Simulation summary

We ran LAK on TaB12 (space group Fm-3m) and found that its electronic density of states near the Fermi level (within about 0.4 eV) is 0.118 states/eV per atom. When CsRbH2S2 (space group Pm) is calculated with r2SCAN, the avg. 1NN shell distance (S site) is 1.344 Å. We ran r2SCAN+U on K2NiF4-type AlNdCaO4 (space group I4mm) and found that its cell volume per atom is 11.7 Å³ per atom. We ran r2SCAN on ScAc2ErO6 (space group P21/c) and found that its shortest Sc–O bond length is 2.11 Å, its shortest Er–O bond length is 2.22 Å and its shortest Ac–O bond length is 2.49 Å.